Calculated properties

| Formula | Space group | Theory | Clamped-ion dielectric permittivity ε(∞) | Ionic dielectric constant | Refr. index | Birefringence | Reflectivity below the band gap | High-frequency polarizability α_∞ [Å³ per formula unit] |
|---|---|---|---|---|---|---|---|---|
| AuSnF6 (gold tin fluoride) | P-1 | r2SCAN+rVV10 and HSE06 | 2.53 | 3.37 | 1.59 | 0.131 | 0.052 | 9.20 |